DFT results

tetragonal Co5Fe4 in I4/mmm, tetragonal (on the lattice of Fe4Pd5) was studied in HISS (remark: doubtful: it relaxed to a cell whose proportions differ from the given one's by over 8%), where its net magnetization equals 2.58 Bohr magnetons per atom.
Within DFT (r2SCAN), orthorhombic SnTi3 is found to have a signed spin polarisation of the current (majority +, minority −) of 0.00 %, a minimum plasma frequency over all directions of 1.35 eV, an ω_p (maximum over directions) of 1.71 eV, a ρλ of 33.3 10⁻¹⁶ Ω m², a product of bulk resistivity and mean free path along the most favourable axis of 28.5 10⁻¹⁶ Ω m² and a (ρλ)_max (worst axis) of 43.0 10⁻¹⁶ Ω m².
Within DFT (r2SCAN), rhombohedral PdNi3Co2 in R-3m, rhombohedral is found to have an average Co Bader charge of 0.19 e, an average Ni Bader charge of 0.02 e and an average Pd Bader charge of -0.44 e.
Ba3GdIrO6 in R-3c was studied in r²SCAN shifted to the HSE06 gap, where its refractive index at 589 nm (E ⊥ c) equals 2.17 and its index of refraction for c-polarized light (589 nm) equals 2.33.
Within r²SCAN with HSE06 band edges, Ge on the Be site (Ge_Be) in orthorhombic BeGeN2 in Pna21, orthorhombic (in equilibrium with the phases into which the crystal would decompose) (remark: further charges may be stable) is found to have a defect formation energy with E_F halfway between the VBM and CBM of 2.92 eV.
trigonal Bi2PtNi in P-3m1, trigonal was studied in DFT (r2SCAN), where its shear modulus μ equals 36.1 GPa, its Young modulus equals 97.6 GPa, its Poisson's ratio equals 0.35, its density equals 13.2 g/cm³, its bulk modulus equals 108 GPa and its universal anisotropy index A^U equals 0.42.
orthorhombic AuLaOTe in Cmme, orthorhombic was studied in r²SCAN shifted to the HSE06 gap, where its computed E_onset − E_g equals 1.02 eV, its direct absorption edge (α = 10 μm⁻¹) equals 2.68 eV, its 589 nm absorption coefficient due to k-conserving transitions equals 0.58 per μm and its limiting efficiency of a 0.5-micrometre-thick solar cell based on the direct absorption spectrum equals 10.4 %.
triclinic AlPO2S2 in P1, triclinic was studied in DFT-PBEsol, where its harmonic mean of the directional hole effective masses equals 1.271 m₀, its Hill-averaged shear modulus G_H equals 19.70 GPa, its isotropic Young's modulus in the Voigt–Reuss–Hill (VRH) scheme equals 47.12 GPa, its VRH Poisson's ratio equals 0.196 and its longitudinal wave velocity of the polycrystalline aggregate equals 4.815 km s⁻¹.
Within r²SCAN+rVV10, orthorhombic Bi2InRb3 in Ibam, orthorhombic is found to have a hole effective mass along [001] of 1.1 m₀, an effective mass of holes in the a direction of 1.5 m₀ and a hole effective mass along b of 6.6 m₀.
Ta0.46Ti0.31Pb0.23O2 glass was studied in r²SCAN+rVV10 (remark: a learned potential made the glass), where its harmonic lattice specific heat C_V at 500 K equals 0.373 J/(g K) and its harmonic lattice specific heat C_V at 600 K equals 0.386 J/(g K).
the (10-11) hexagonal Nb4NiS8 surface in P63/mmc, hexagonal (outermost layer half a plane of S, subsurface Ni, 2 S, 2 S and 4 Nb and, on the other side, outermost layer half a plane of S, subsurface 2 S and 4 Nb) was studied in DFT (r2SCAN), where its surface energy averaged over both terminations equals 0.98 J/m² and its directionally averaged mean tensile surface stress f equals 1.1 N/m.
P-type carriers in triclinic CuC2NH2Br in P-1, triclinic was studied in r²SCAN+SOC (remark: The undoped crystal's own electrons and holes change the coefficient by 10 μV/K or more up to 10¹⁹ per cm³ at 900 K, and the second set's often at heavier doping and lower temperature too. Those values hang on the gap, and on giving electrons and holes the same relaxation time. r2SCAN usually makes a gap too narrow. HSE06 gives these bands a gap of 2.04 eV), where its thermopower at 900 K for a doping level of 1e+18 cm⁻³ equals 36 uV/K, its thermopower at 900 K for a doping level of 1e+19 cm⁻³ equals 511 uV/K, its thermopower at 900 K for a doping level of 1e+20 cm⁻³ equals 420 uV/K and its thermopower at 900 K for a doping level of 1e+21 cm⁻³ equals 222 uV/K.
Within DFT (r2SCAN), hexagonal Sn2InLa6 in P-62m, hexagonal (remark: metallic, and in good metals electrons carry most of the heat) is found to have a bulk modulus divided by modulus of rigidity of 2.40, a speed of longitudinal sound waves of 3.30 km s⁻¹, a shear wave velocity of 1.71 km s⁻¹, an average acoustic velocity of 1.91 km s⁻¹, a Debye temperature θ_D of 174 K and a minimum phonon thermal conductivity of 0.35 W m-1 K-1.
CuGaS2 in Pmn21 was studied in HSE06+SOC, where its undoped thermopower at 600 K with ∇T along a equals -79 uV/K, its undoped thermopower at 900 K with ∇T along a equals -35 uV/K, its undoped b-axis Seebeck coefficient at 600 K equals -654 uV/K, its undoped b-axis Seebeck coefficient at 900 K equals -472 uV/K, its undoped thermopower at 600 K with ∇T along c equals -426 uV/K and its undoped thermopower at 900 K with ∇T along c equals -281 uV/K.
Within hybrid DFT (HSE06), tetragonal AuPt4CrP in P4/mmm, tetragonal (on the lattice of CrPt4CoP) is found to have a computed bandgap of 0.00 eV.
monoclinic GaMnMg2LaP4 in P21/m, monoclinic was studied in r²SCAN+rVV10, where its maximum local magnetic moment equals 4.04 μ_B, its μ_0M equals 0.00 T and its E(lowest non-FM order) − E(FM) equals -86 meV per magnetic atom.
tetragonal Ga2LaMg in P4/mmm, tetragonal was studied in DFT (r2SCAN) (remark: without LO-TO splitting), where its highest phonon wavenumber at q = 0 (without LO–TO splitting) equals 219 cm-1.
Within HSE06+SOC, p-type carriers in monoclinic Ga4InAgTe8 in C2, monoclinic is found to have a maximum S²σ/τ at 300 K of 6.2 ×10¹⁰ W/(m K² s), a maximum S²σ/τ at 600 K of 18 ×10¹⁰ W/(m K² s) and a maximum S²σ/τ at 900 K of 26 ×10¹⁰ W/(m K² s).
Within r²SCAN+rVV10, Ba4SiI3 in P2/c is found to have a DOS at the Fermi level of 0.35 per eV per atom.
monoclinic TcOCl2 in C2/m, monoclinic was studied in r²SCAN+rVV10, where its Drude plasma energy ħΩ_p equals 3.62 eV, its Fermi-surface rms average of v_F equals 4.98 ×10⁵ m/s, its product of electrical resistivity ρ and carrier mean free path λ equals 19.5 ×10⁻¹⁶ Ω m², its minimum plasma energy ħω_p equals 0.19 eV, its largest principal value of ω_p equals 6.24 eV and its ρλ product along the best axis equals 6.59 ×10⁻¹⁶ Ω m².
cubic PaTl3F8 in Pm-3m, cubic was studied in DFT (r2SCAN), where its cell volume per atom equals 19.3 Å3/atom.
Within r²SCAN with HSE06 band edges, a Ga substitutional on Ti (Ga_Ti) in rutile titanium dioxide (in the growth that favours it most) is found to have a formation energy at the VBM for charge state +1 of 1.88 eV, a formation energy at the VBM for charge state 0 of 1.95 eV and a formation energy at the VBM for charge state -1 of 2.08 eV.
Ca2PdPt4Si3 in P-4m2 was studied in DFT (r2SCAN), where its Drude plasma energy ħΩ_p equals 4.17 eV, its Fermi-surface rms average of v_F equals 4.60 ×10⁵ m/s, its product of electrical resistivity ρ and carrier mean free path λ equals 13.8 ×10⁻¹⁶ Ω m², its minimum plasma energy ħω_p equals 3.38 eV, its largest principal value of ω_p equals 4.52 eV and its ρλ product along the best axis equals 11.5 ×10⁻¹⁶ Ω m².
cubic GaSc3O6 in Ia-3, cubic was studied in r²SCAN+U, where its density equals 4.38 g/cm³.
Within r²SCAN+rVV10, monoclinic Th6Sb3AsP2 in C2/m, monoclinic is found to have a product of resistivity and electron mean free path along the least favourable axis of 97.3 ×10⁻¹⁶ Ω m².
monoclinic Sr2CuP2O8 in C2/m, monoclinic (at 300 K) was studied in DFT (r2SCAN), where its κ_ph equals 3.0 W m-1 K-1, its k_L (no isotope scattering) equals 3.0 W m-1 K-1, its κ_lat (grain size 100 nm) equals 2.4 W m-1 K-1, its lattice thermal diffusivity equals 1.5 mm²/s, its isochoric heat capacity per unit volume equals 2.02 MJ/(m³ K) and its anharmonic phonon linewidth as a percentage of phonon frequency (weighted by heat capacity) equals 2.6.
orthorhombic Cr2NdB6 in Immm, orthorhombic was studied in DFT (r2SCAN), where its highest spin magnetic moment μ_spin in any atom-centred sphere with 4f moments left out equals 1.13 μ_B.
GeP3 in Pmm2 was studied in DFT (r2SCAN), where its ε_2 at 3 eV excluding the intraband (Drude) term equals 23 and its ε_2 at 5 eV excluding the intraband (Drude) term equals 13.
Within DFT (r2SCAN), tetragonal Zn5Ag4 in I4/mmm, tetragonal is found to have a product of resistivity and electron mean free path along the least favourable axis of 8.83 ×10⁻¹⁶ Ω m².
Within r²SCAN+rVV10, SrGeO3 (10-1) on top of YOF (0001) is found to have an interface separation energy of 0.61 J/m², a shortest interfacial contact distance of 2.26 Å and an interface dipole of 0.04 eV.
Within DFT (r2SCAN), orthorhombic RhNdSi2 in Cmcm, orthorhombic is found to have an elastic stiffness constant C11 of 184 GPa, an elastic stiffness constant C12 of 85.9 GPa, an elastic stiffness constant C13 of 84.0 GPa, an elastic stiffness constant C22 of 224 GPa, an elastic stiffness constant C23 of 106 GPa and an elastic stiffness constant C33 of 191 GPa.
Within r²SCAN+rVV10 with HSE06 band edges, MgAs4 (100)/Bi2S3 (100) is found to have an E_v(film) - E_v(substrate) of 1.09 eV and an E_c(film) - E_c(substrate) of 0.863 eV.